Simulation summary

HSEsol predicts that N(P)⁰ (site 2 of 4) in AlGa₆N₃P₄ (space group R3m) (calculated in a cell of 56 atoms) has a theoretical electronic gap between occupied and empty levels of 0.000 eV.
DD-RSH-CAM predicts that As(O) (site 3 of 3) in B₂Li₃O₆Sc (space group P2₁/c) (on 1 of 24 sublattice sites) has a theoretical electronic gap between occupied and empty levels of 3.302 eV, a net magnetic moment of the simulation cell (spin only) of 1 Bohr magnetons and a largest local spin magnetic moment μ_spin of 0.253 Bohr magnetons.
DD-r²SCANH gives V(Al)⁰ in lithium aluminum diselenide (space group Pna2₁) (calculated in a cell of 32 atoms) a theoretical electronic gap between occupied and empty levels of 1.658 eV, a net magnetic moment of the simulation cell (spin only) of 1 Bohr magnetons and a largest local spin magnetic moment μ_spin of 0.298 Bohr magnetons.
HSEsol+SOC gives stannite copper cadmium germanium selenide (space group I4̄2m) a theoretical electronic gap between occupied and empty levels of 0.836 eV.
HSE06+D3(BJ) gives Au substituting for Mo in 2H-MoSe2 (space group P63/mmc) (25% Au) a theoretical electronic gap between occupied and empty levels of 0.000 eV.